DFT-r2SCAN predicts that Y2MnC2 (space group C2/m) has a C44 of 52.6 GPa, a C55 of 67.6 GPa, a C66 of 61.4 GPa, a C15 of 5.3 GPa, a C25 of -9.7 GPa and a C35 of 21.9 GPa.

r2SCAN+rVV10 predicts that Ta3Ir5 (space group Cmmm) has a volume of 15.3 A^3/atom.